Hole transport in monoclinic BaNbF7 (P21/m) was studied in r2SCAN+SOC (remark: The holes are so heavy that they may hop rather than move in bands, which the calculation assumes), where its Seebeck coefficient at 600 K and a carrier concentration of 1e+18 cm⁻³ equals 837 μV K⁻¹, its Seebeck coefficient at 600 K and a carrier concentration of 1e+19 cm⁻³ equals 639 μV K⁻¹, its Seebeck coefficient at 600 K and a carrier concentration of 1e+20 cm⁻³ equals 441 μV K⁻¹ and its Seebeck coefficient at 600 K and a carrier concentration of 1e+21 cm⁻³ equals 245 μV K⁻¹.
rhombohedral EuHf(BO3)2 (R-3) was studied in DFT-r2SCAN, where its density of states effective mass for electrons equals 1.9 m0, its electron effective density of states (Nc) at 300 K equals 6.4e+19 cm⁻³, its energy of the next same-spin conduction band above the lowest conduction band equals 0.37 eV, its energy distance to the bottom of the conduction band of opposite spin equals 0.05 eV and its E(VB) − E(VB−1) in the spin channel of the valence-band maximum equals 0.00 eV.